Computed values

r²SCAN+U shifted to the HSE06 gap gives NiPdPuO6 [P-31c] a calculated onset above band gap of 0.13 eV, an onset of direct absorption at 10 per μm of 2.13 eV, a direct absorption at 589 nm of 0.00 per μm and an efficiency of an ideal solar cell 0.5 μm thick by direct absorption of 18.1 %.
HSE06 predicts that Na2PdIBr6 [P1] has a calculated least direct gap of 1.46 eV.
r2SCAN gives La5IrS4 [I4/mmm, no. 139] a density of 6.51 g/cm³, an energy above competing phases of 15 meV/atom, a cohesive energy of 5.95 eV/atom and a states at Fermi level of 0.63 per eV per atom.
HSE06 gives Ag16Al15SbSe8S24 [P1, no. 1] a calculated band gap with spin-orbit coupling of 2.29 eV, a density of 4.22 g/cm³ and an energy above competing phases of 27 meV/atom.
r²SCAN+rVV10 gives Sr2Cu2CoO2S2 [I4/mmm, no. 139] a mean electron mass of 0.91 electron masses.
r2SCAN predicts that GdNi2GeSi [I4mm] has an energy of formation of -0.77 eV per atom.
PBEsol gives Ir2RhSn4 [P1] a density of 11.60 g/cm³, a mean distance to the nearest neighbour of 2.662 Å, a mean distance from Rh to its 8 nearest neighbours of 2.750 Å and a mean distance from Ir to its 8 nearest neighbours of 2.743 Å.
r2SCAN gives the (031) surface of Y3Pt [Pnma] a work function of 3.34 eV.
r²SCAN+rVV10 with HSE06 band edges gives substitutional nickel on the tin site in 1T-SnSe2 [P-3m1, no. 164] a transition level above valence band (+2/+1) of 0.16 eV, a transition level below conduction band (+2/+1) of 1.14 eV, a transition level above valence band (+1/0) of 0.21 eV, a transition level below conduction band (+1/0) of 1.09 eV, a transition level above valence band (0/-1) of 1.16 eV and a transition level below conduction band (0/-1) of 0.14 eV.
PBEsol gives Pb4SnTe5 [Immm, no. 71] a volume of 33.0 Å³ per atom.
r²SCAN+rVV10 with HSE06 band edges gives Li on Sr's site in SrAu2SnSe4 [I222] (in the growth that favours it most) a formation energy with Fermi level in mid gap of -0.03 eV.
r2SCAN predicts that CuCrSnTe4 [Imma] has a largest atomic moment of 3.16 μB, a magnetisation of 0.00 T, a size of the spin polarisation at Fermi level of 0.00 % and a lead of parallel spins over the best other order of -10 meV per magnetic atom.